{"formula": "Ga3Al3TeSe2S3", "sg": "P31m", "case": "(0001)-plane biaxial strain: +2%, cell clamped out of plane", "xc": "r²SCAN+D3(BJ)", "mean distance to the nearest neighbour [Å]": 2.428, "shortest distance from Al to its first shell of neighbours [Å]": 2.372, "longest distance from Al to its first shell of neighbours [Å]": 2.472}
{"formula": "CsRbHOCl", "sg": "P1", "case": "biaxially strained by +1.5% in the (001) plane", "xc": "r²SCAN", "lowest optical phonon at the zone centre (negative if imaginary) [cm⁻¹]": 30.86}
{"formula": "ZrPd8", "sg": "I4/mmm", "xc": "r²SCAN", "interband ε2 (3 eV)": 19, "interband ε2 (5 eV)": 6.4}
{"formula": "NiRh4Pt7", "sg": "P-3m1", "xc": "r²SCAN", "magnetisation [T]": 0.28, "spin polarisation at Fermi level [%]": 6}
{"formula": "CoPdSi4", "sg": "R-3m", "xc": "r²SCAN", "density of states within about 0.2 eV of the Fermi level [states/eV per atom]": 0.171, "Drude plasma energy (mean over directions) [eV]": 4.970, "Drude plasma energy (in the basal plane) [eV]": 5.282, "Drude plasma energy (along c) [eV]": 4.276, "resistivity times mean free path, ρλ (mean over directions) [10⁻¹⁶ Ω m²]": 18.80, "resistivity times mean free path, ρλ (in the basal plane) [10⁻¹⁶ Ω m²]": 16.52}
{"formula": "NaSrYWO6", "sg": "F-43m", "case": "(110)-oriented surface", "xc": "r²SCAN", "surface energy [J/m²]": 1.24}
{"formula": "Cu10SnGe", "sg": "C2/m", "xc": "GGA-PBEsol", "lowest optical phonon at the zone centre (negative if imaginary) [cm⁻¹]": 70.92}
{"formula": "CrRuP", "sg": "Pnma", "xc": "r²SCAN shifted to the HSE06 gap", "refractive index at long wavelengths": 5.39, "electronic permittivity": 29.0, "refractive index at 589 nm": 4.84, "birefringence at long wavelengths": 0.669, "birefringence at 589 nm": 0.569, "onset of direct absorption at 1 per μm [eV]": 0.51}
{"formula": "Sc2Ir3Al", "sg": "Cmmm", "case": "(131) surface", "xc": "r²SCAN", "surface energy [J/m²]": 2.04}
{"formula": "Rh2HfSn", "sg": "P63/mmc", "xc": "r²SCAN", "density [g/cm³]": 11.79, "energy above competing phases [meV/atom]": 108, "cohesive energy [eV/atom]": 5.86, "states at Fermi level [per eV per atom]": 0.56}
{"formula": "Ba2GaBiO6", "sg": "Fm-3m", "xc": "HSE", "calculated band gap [eV]": 0.58}
{"formula": "PuSbO5", "sg": "C2/c", "xc": "HSE", "calculated band gap [eV]": 3.13}
{"formula": "ordered Cd0.6Hg0.4Te", "sg": "Imm2", "xc": "GGA-PBEsol", "energy of formation [eV per atom]": -0.29}
{"formula": "Pd2Ni3In3", "sg": "P-62m", "xc": "GGA-PBEsol", "density of states within about 0.2 eV of the Fermi level [states/eV per atom]": 0.501}
{"formula": "ScPt12Sn3", "sg": "P4/mmm", "xc": "r²SCAN", "states at the Fermi level [per eV per atom]": 0.41}
{"formula": "PmAl3", "sg": "R-3m", "case": "(02-21)-oriented surface", "xc": "r²SCAN", "surface energy [J/m²]": 1.23}
{"formula": "Ca2W2N5", "sg": "C2/m", "xc": "r²SCAN", "elastic constant (C46) [GPa]": 15.1}
{"formula": "ScGaCO", "sg": "R-3m", "xc": "GGA-PBEsol", "volume [Å³ per atom]": 11.8}
{"formula": "CoGe(BO3)2", "sg": "R-3", "case": "600 K", "xc": "r²SCAN+U", "median free path (heat carriers) [nm]": 21, "median speed (heat carriers) [km/s]": 4.4, "median lifetime (heat carriers) [ps]": 4.4}
{"formula": "Cs2Ni(NO3)4", "sg": "P-1", "case": "(001)-oriented surface, outermost layer O, subsurface O and CsN, from the bulk band edges", "xc": "r²SCAN+U", "surface electron affinity [eV]": 2.88}
{"formula": "Sr3Li2Mg2P4", "sg": "P-3m1", "xc": "OFR2", "volume [Å³ per atom]": 22.2}
{"formula": "RbCsSc2Se4", "sg": "P-6m2", "xc": "GGA-PBEsol", "bulk modulus [GPa]": 43}
{"formula": "Cu2GaAlSe2S2", "sg": "C2", "case": "F on Se's site", "xc": "HSE", "transition level above valence band (+1/-1) [eV]": 1.09, "transition level below conduction band (+1/-1) [eV]": 1.08}
{"formula": "TiMn4Te4", "sg": "I4/m", "xc": "GGA-PBEsol", "remark": "doubtful", "density [g/cm³]": 7.461, "mean distance to the nearest neighbour [Å]": 2.681, "lattice constant a [Å]": 9.656, "lattice constant c [Å]": 3.714, "mean distance from Ti to its 7 nearest neighbours [Å]": 2.667, "mean distance from Mn to its 7 nearest neighbours [Å]": 2.692}